{"formula": "monoclinic CuNiO2", "sg": "C2/m, monoclinic", "case": "+1% biaxial strain in the (001) plane", "xc": "N12", "N(E) within ~0.2 eV of EF [states/eV per atom]": 0.312, "mean carrier speed at the Fermi energy [10⁵ m/s]": 2.413, "spin polarization near EF [%]": 89.37, "largest atomic spin magnetic moment [Bohr magnetons]": 1.062, "ΔE vs. the undeformed cell [meV per atom]": 0.897, "average in-plane stress (σxx + σyy)/2 (tensile > 0) [GPa]": 2.390}
{"formula": "Y2Au2Sn", "sg": "P4/mbm", "xc": "r²SCAN", "L* value": 82, "a* (CIELAB colour)": 1, "CIE 1976 b* coordinate": 5, "metric chroma C*ab": 5}
{"formula": "rhombohedral LiYSe2", "sg": "R-3m, rhombohedral", "case": "holes", "xc": "HSE06 + SOC", "S at carrier concentration 1e+18 cm⁻³ and T = 600 K [uV/K]": 609, "S at carrier concentration 1e+19 cm⁻³ and T = 600 K [uV/K]": 411, "S at carrier concentration 1e+20 cm⁻³ and T = 600 K [uV/K]": 223, "S at carrier concentration 1e+21 cm⁻³ and T = 600 K [uV/K]": 77}
{"formula": "trigonal Ge3TeSe2", "sg": "P3m1, trigonal", "xc": "r2SCAN+rVV10", "formation energy [eV per atom]": -0.13}
{"formula": "rhombohedral BaAgF6", "sg": "R-3m, rhombohedral", "xc": "r²SCAN", "volumetric mass density [g/cm^3]": 5.04}
{"formula": "rhombohedral KErTe2 (10-14) deposited on cubic Si (110)", "xc": "r2SCAN+rVV10", "separation work [J m-2]": 0.798, "minimum interfacial distance [Å]": 2.61, "dipole potential step across the interface [eV]": -1.62}
{"formula": "tetragonal CuHg2AlTe4", "sg": "I-4, tetragonal", "case": "temperature: 300, mass of: Hg, mass: 112.4", "xc": "Boltzmann equation in r2SCAN+rVV10, with Hg's mass set to 112.4", "share of κ_lat due to interband phonon tunnelling at 300 K (r2SCAN, Boltzmann equation, mass substitution on one element) [%]": 6.00, "Γ_4ph/Γ_total of heat-carrying phonons at 300 K (r2SCAN, BTE, mass of one element changed) [%]": 32.0, "phonon mean free path at 50% cumulative lattice thermal conductivity at 300 K (BTE, r2SCAN, one element's mass changed) [nm]": 64.9, "κL along a at 300 K (BTE, r2SCAN, one element's mass modified) [W/(m·K)]": 1.55, "b-direction κph at 300 K from the Peierls–Boltzmann equation at the r²SCAN level, with one element assigned a different atomic mass [W/(m·K)]": 1.55, "c-axis lattice thermal conductivity at 300 K from the Boltzmann transport equation in r2SCAN with the atomic mass of one element altered [W/(m·K)]": 1.58}
{"formula": "orthorhombic scandium monogermanide", "sg": "Cmcm, orthorhombic", "case": "dilute-limit W incorporation", "xc": "r²SCAN", "remark": "it replaces Sc; with a chemical potential of -1.79 eV for the replaced atom", "solution energy relative to the elemental solute [eV]": 1.18}
{"formula": "MnFe2IrO6", "sg": "R-3", "xc": "r2SCAN+U", "atomic volume [A^3/atom]": 10.6}
{"formula": "Pn-3m Cu2O(110) on P42/mnm GeO2(100)", "xc": "r2SCAN+rVV10", "minimum interfacial distance [Å]": 1.87, "dipole potential step across the interface [eV]": -1.21}
{"formula": "Rb2GeB4O9", "sg": "P21", "xc": "r²SCAN", "effective electron mass at 9° to the a direction [m0]": 0.58, "electron effective mass me* at 9° from the (001) normal [m0]": 0.61, "electron effective mass along [010] [m0]": 0.62}
{"formula": "orthorhombic CaMg5", "sg": "Cmmm, orthorhombic", "xc": "r²SCAN", "zz component of the Ca electric-field-gradient tensor in its principal axis system [×10²¹ V/m²]": 0.29, "asymmetry parameter of the electric field gradient at Ca": 0.33, "absolute value of eQV_zz/h at the calcium nucleus [MHz]": 0.290, "position of the highest-frequency peak in the calcium NQR spectrum [MHz]": 0.061}